{"formula": "Rb2GdYO4", "sg": "P-3m1", "xc": "DFT-r2SCAN", "EFG V_zz (Rb) [×10²¹ V/m²]": -12.5, "asymmetry parameter of the electric field gradient at Rb": 0.00, "Rb quadrupolar coupling constant C_Q (absolute value) [MHz]": 40.4, "frequency of the uppermost Rb NQR line [MHz]": 20.2, "EFG V_zz (Gd) [×10²¹ V/m²]": 17.3, "asymmetry parameter of the electric field gradient at Gd": 0.00}
{"formula": "CuMnV4O12", "sg": "C2", "xc": "r²SCAN+U", "magnetic moment on the copper atom [Bohr magnetons]": -0.69, "magnetic moment on the manganese atom [Bohr magnetons]": 4.00}
{"formula": "Li3La2V4O12", "sg": "#65", "xc": "DFT-r2SCAN", "E_form [eV per atom]": -2.86}
{"formula": "V2CrFe", "sg": "#123", "xc": "DFT-r2SCAN", "electronic density of states at the Fermi level N(E_F) [per eV per atom]": 0.46}
{"formula": "Y10IrAl3", "sg": "P63/mmc", "xc": "DFT-r2SCAN", "average Bader charge of Y [e]": 1.01, "average Bader charge of Ir [e]": -3.26, "average Bader charge of Al [e]": -1.97}
{"formula": "rhombohedral bismuth telluride (0001)/cubic strontium titanate (110)", "xc": "r²SCAN+rVV10", "work of separation (WoS) [J/m²]": 0.322, "d_min (film–substrate) [Å]": 3.20, "dipole potential step across the interface [eV]": 0.0422}
{"formula": "RhTl", "sg": "P6/mmm", "xc": "r²SCAN+rVV10", "average volume per atom [Å³/atom]": 20.4}
{"formula": "NaAlAsH", "sg": "#186", "xc": "DFT-HSE06", "lattice parameter along the a axis [Å]": 3.986, "unit-cell parameter c [Å]": 10.90, "D_calc [g cm⁻³]": 2.789, "average nearest-neighbor distance ⟨d_NN⟩ [Å]": 2.056}
{"formula": "InSnBi", "sg": "#8", "xc": "DFT-HSE06", "near-Fermi-level density of states (DOS, window half-width ≈ 0.4 eV) [states/eV per atom]": 0.475}
{"formula": "HfNi6Si4", "sg": "#187", "xc": "DFT-r2SCAN", "reflectance at 450 nm [%]": 45, "reflectance at 550 nm [%]": 46, "reflectance at 633 nm [%]": 49, "reflectance at 650 nm [%]": 49}
{"formula": "VAu2", "sg": "#63", "case": "biaxially strained by -0.5% in the (001) plane", "xc": "DFT-PBEsol", "near-Fermi-level density of states (DOS, window half-width ≈ 0.4 eV) [states/eV per atom]": 0.939, "largest local magnetic moment (spin contribution) [Bohr magnetons]": 1.841, "strain-induced change in total energy [meV per atom]": 0.080, "⟨σ_∥⟩ (tension positive) [GPa]": -1.910}
{"formula": "a-ZrO2-La2O3-SiO2-TiO2 (29.9 mol% SiO2, 14.9 mol% La2O3 and 13.8 mol% TiO2, balance ZrO2)", "xc": "DFT-r2SCAN", "remark": "a learned potential made the glass", "static relative permittivity": 17.7}
{"formula": "ZrFeIrAl", "sg": "#216", "xc": "DFT-r2SCAN", "maximum phonon frequency [1/cm]": 374, "highest longitudinal-optic mode frequency at the Brillouin zone centre [1/cm]": 311, "⟨ω_ph⟩ [1/cm]": 216, "Θ_D from the first moment of the phonon DOS [K]": 414, "maximum phonon gap [1/cm]": 22, "zero-point energy (ZPE) [meV per atom]": 40.1}
{"formula": "Al2Te2IBr", "sg": "Cm", "xc": "DFT-r2SCAN", "conduction band edge slope dE_c/dT at room temperature with fixed lattice parameters [meV/K]": -0.21, "CBM ZPR (fixed lattice) [meV]": -45, "electron–phonon renormalisation of the conduction band minimum at room temperature with fixed lattice parameters [meV]": -92}
{"formula": "SrTa2O6 (strontium metatantalate)", "sg": "#62", "case": "electrons", "xc": "r²SCAN+SOC", "thermopower at room temperature for a doping level of 1e+18 cm⁻³ [μV K⁻¹]": -553, "thermopower at room temperature for a doping level of 1e+19 cm⁻³ [μV K⁻¹]": -356, "thermopower at room temperature for a doping level of 1e+20 cm⁻³ [μV K⁻¹]": -172, "thermopower at room temperature for a doping level of 1e+21 cm⁻³ [μV K⁻¹]": -60}
{"formula": "Ho10Mn13C18", "sg": "#217", "xc": "DFT-r2SCAN", "average Bader volume of Ho [Å3]": 14.0, "average Bader volume of Mn [Å3]": 11.3, "average Bader volume of C [Å3]": 12.8}
{"formula": "ZnMnTe2", "sg": "#115", "xc": "r²SCAN+rVV10", "E_form [eV per atom]": -0.53}
{"formula": "γ-sodium fluoroberyllate", "sg": "#62", "xc": "DFT-r2SCAN", "average on-site force constant of Na [N/m]": 66, "average on-site force constant of Be [N/m]": 306, "average on-site force constant of F [N/m]": 133}
{"formula": "Cs2Zn(N3)4", "sg": "#29", "xc": "DFT-r2SCAN", "electron mass parallel to the b-axis [m0]": 2.1, "electron effective mass along a [m0]": 7.0, "effective electron mass in the c direction [m0]": 11}
{"formula": "Rb2In2SnO6", "sg": "C2/m", "xc": "DFT-r2SCAN", "EFG V_zz (Rb) [×10²¹ V/m²]": -11.2, "asymmetry parameter of the electric field gradient at Rb": 0.07, "Rb quadrupolar coupling constant C_Q (absolute value) [MHz]": 36.3, "frequency of the uppermost Rb NQR line [MHz]": 18.1, "EFG V_zz (In) [×10²¹ V/m²]": 7.99, "asymmetry parameter of the electric field gradient at In": 0.09}
{"formula": "V3MnRh4", "sg": "#26", "xc": "DFT-r2SCAN", "average Bader charge of V [e]": 1.12, "average Bader charge of Mn [e]": 0.65, "average Bader charge of Rh [e]": -1.00}
{"formula": "SmCoH6", "sg": "R-3m", "xc": "DFT-r2SCAN", "average volume per atom [Å³/atom]": 7.7}
{"formula": "MnPuCl6", "sg": "C2/m", "xc": "r²SCAN+U+rVV10", "effective electron mass m*_e (∥ [10−1]) [m0]": 2.2}
{"formula": "VP2O7", "sg": "P21/c", "xc": "r²SCAN+U", "energy above the hull (EAH) [meV per atom]": 0.0, "D_calc [g cm⁻³]": 2.93}
{"formula": "CaPa2F11", "sg": "#72", "xc": "DFT-r2SCAN", "magnetization M [Bohr magnetons per atom]": 0.07}
{"formula": "NaH2F3", "sg": "#62", "xc": "DFT-r2SCAN", "average volume per atom [Å³/atom]": 10.8}
{"formula": "Mo3B2", "sg": "#127", "xc": "SOGGA", "near-Fermi-level density of states (DOS, window half-width ≈ 0.2 eV) [states/eV per atom]": 0.479}
{"formula": "Ca5Al2P6", "sg": "#55", "case": "silicon atom occupying a phosphorus lattice site, site multiplicity 4, Wyckoff letter h, frac. coords 0.01 0.41 0.5", "xc": "r²SCAN with HSE06 band edges", "photoluminescence linewidth at room temperature for recombination of a valence-band hole with the defect in charge state -1 [eV]": 0.27}
{"formula": "Ca5Mg2Zn2Ga", "sg": "#127", "xc": "DFT-r2SCAN", "Zn quadrupolar coupling constant C_Q (absolute value) [MHz]": 5.64, "frequency of the uppermost Zn NQR line [MHz]": 1.53, "EFG V_zz (Ga) [×10²¹ V/m²]": 1.23, "asymmetry parameter of the electric field gradient at Ga": 0.00, "Ga quadrupolar coupling constant C_Q (absolute value) [MHz]": 5.10, "frequency of the uppermost Ga NQR line [MHz]": 2.55}
{"formula": "Ti2TaSn", "sg": "#63", "xc": "DFT-r2SCAN", "D_calc [g cm⁻³]": 9.17, "formation energy with respect to competing phases [meV per atom]": -7, "cohesive energy E_c [eV per atom]": 5.41, "density of states at the Fermi level [per eV per atom]": 0.86}
{"formula": "beta-Si3N4", "sg": "P63/m", "case": "Mg on Si's site next to a vacancy of N", "xc": "DFT-HSE06", "binding energy E_b for E_F at the VBM (positive = bound) [eV]": 2.67, "binding energy E_b for E_F at midgap (positive = bound) [eV]": 3.07, "binding energy E_b for E_F at the CBM (positive = bound) [eV]": -1.37, "binding energy E_b for neutral pair from neutral constituents (positive = bound) [eV]": 4.97}
{"formula": "Sm3Fe5O12", "sg": "Ia-3d", "xc": "DFT-HSE06", "remark": "4f levels left out", "calculated band-gap energy [eV]": 3.16}